Simulation summary

rhombohedral Ba<sub>2</sub>STe (R3m)
functional: HSE
calculated minimum vertical band gap: 2.749 eV
E − E(R-3m): 57.63 meV/atom

CaPtGe (P21/c)
functional: r²SCAN
calculated bandgap energy: 0.00 eV